{"compound": "Rb3NbO8", "space_group": "I-42m", "method": "HSEsol", "volume [Å³ per atom]": 16.3}
{"compound": "K2S3O6", "space_group": "Pnma", "method": "r²SCAN", "calculated least direct gap [eV]": 4.04}
{"compound": "ScLaSe2", "space_group": "R-3m", "method": "r²SCAN", "wavelength (dip in reflectance) [nm]": 430, "reflectance (dip in reflectance) [%]": 10}
{"compound": "HgInLaS3", "space_group": "Cmcm", "system": "uniaxial strain ε = +1% along [100]", "method": "GGA-PBEsol", "calculated smallest direct gap [eV]": 0.842}
{"compound": "HfBi2", "space_group": "Pnma", "method": "r²SCAN", "formation energy [eV per atom]": -0.12}
{"compound": "Ru2CoBa3O9", "space_group": "Cmcm", "method": "HSE", "calculated band gap [eV]": 2.24}
{"compound": "RuTe2O6", "space_group": "P21/c", "method": "r²SCAN", "bulk modulus [GPa]": 32}
{"compound": "VCo3Se2S2", "space_group": "Cmm2", "method": "HSE", "calculated band gap [eV]": 1.75}